Compound & Symmetry & Functional & Remark & Formation enthalpy [eV per atom] & observed \\
\hline
Ag₂BeS₄Si & I4̄, #82 & WC & doubtful: it includes the strain energy of another functional's geometry & -0.57 & - \\
GaRhTi & P6₃/mmc, #194 & r2SCAN meta-GGA & - & -0.79 & - \\
rock-salt OU & - & optB86b-vdW & - & -2.41 & - \\
Ca₃Ge₃O₁₂Rh₂ & Ia3̄d, #230 & r2SCAN meta-GGA & - & -2.15 & - \\
Co₅Ir & Amm2, #38 & r2SCAN meta-GGA & - & 0.04 & - \\
InSc₂Te₄ & Cmcm, #63 & r2SCAN+rVV10 & - & -1.07 & - \\
CaIr₂ScTa & I4̄m2, #119 & GGA-PBEsol & - & -0.56 & - \\
KGaOS & Pmm2 & r2SCAN+D4 & doubtful: it includes the strain energy of another functional's geometry & -1.41 & - \\
BaCa₂Si₆ & Immm, #71 & r2SCAN meta-GGA & - & -0.33 & - \\
ilmenite FeO₃Ti & R3̄, #148 & BEEF-vdW & - & -2.24 & formation enthalpy = -1231.9 kJ/mol (ilmenite, 298 K, internally consistent dataset, optimised value) \\
F₆LaTi & Immm, #71 & r2SCAN+U & - & -4.00 & - \\
CaCuPuSe3 & Cmcm & r2SCAN meta-GGA & - & -1.61 & - \\
IrNbNiPt & Pmmm, #47 & GGA-PBEsol & - & -0.51 & - \\
CsF₅Rb₄ & C2/m, #12 & PBEsol+D3(BJ) & - & -3.03 & - \\
Ir₂O₆Sr & P3̄1m, #162 & r2SCAN meta-GGA & - & -1.40 & - \\
GdSi₂Zn₂ & I4/mmm, #139 & GGA-PBEsol & - & -0.42 & - \\
Ba₂GeS₄ & Pnma, #62 & r2SCAN+rVV10 & - & -1.72 & - \\
P₂Pd₄Y & P4₂/mnm, #136 & r2SCAN meta-GGA & - & -0.87 & - \\
MgPdZr & P6̄2m, #189 & r2SCAN meta-GGA & - & -0.47 & - \\
LaNi4Sb12 & Im-3 & r2SCAN meta-GGA & - & -0.24 & - \\
Ge₂SiTa₃W₃ & P6̄, #174 & GGA-PBEsol & - & -0.26 & - \\
FeGaNb & Imma, #74 & r2SCAN meta-GGA & - & -0.28 & - \\
LaMg₂Rh₂ & P4/mbm, #127 & r2SCAN meta-GGA & - & -0.54 & - \\
CdAl2Te4 & P4/nbm & GGA-PBEsol & - & -0.24 & - \\
Al₆Pt₅ & Immm, #71 & DFT-LDA & - & -0.93 & - \\
C₁₄H₁₈Br₂N₂S₂ & P1̄, #2 & r2SCAN+rVV10 & - & -0.06 & - \\
Ba2CuOsO6 & I4/m & r2SCAN meta-GGA & doubtful: it includes the strain energy of another functional's geometry & -1.91 & - \\
filled skutterudite BaFe₄Sb₁₂ & - & r2SCAN meta-GGA & - & -0.12 & - \\
Ba₂Pd₂Zn & Immm, #71 & r2SCAN meta-GGA & - & -0.52 & - \\
CaAg3Ga2 & Cmmm & DFT-LDA & - & -0.30 & - \\
MnRh₄Zn₂Zr & P4/mmm, #123 & r2SCAN meta-GGA & - & -0.67 & - \\
Mg2ZrS3O & Cm & r2SCAN meta-GGA & - & -1.97 & - \\